Computed values

SnSiGe2 (P3m1)
functional: DFT (PBE)
unit cell volume: 310.2 Å³
number of formula units Z: 3

Au2Cu (Pnma)
functional: MACE-MPA-0 (machine-learned potential)
unit-cell volume: 194.4 Å³
number of formula units Z: 4

Sn2AgAs3 (Cc, monoclinic)
functional: r²SCAN+rVV10
cell volume V: 656.6 Å³
number of formula units Z: 4
volume per atom: 27.36 Å³

CrCa2N2 (C2/m, monoclinic)
functional: DFT (r2SCAN)
unit cell volume (20 atoms): 309.3 Å³

InAu (P63/mmc, hexagonal)
functional: hybrid DFT (HSE06)
unit cell volume (Z = 2): 90.25 Å³

TaNbO5 (I4mm)
functional: DFT (PBE)
unit cell volume: 266.7 Å³
number of atoms in the cell: 14

Li3Cr2TcO6 (C2/m)
functional: r²SCAN+rVV10
unit cell volume (Z = 2): 211.9 Å³

Ga4TeSeS2 (Cm, monoclinic)
functional: rVV10
cell volume (16 atoms): 415.6 Å³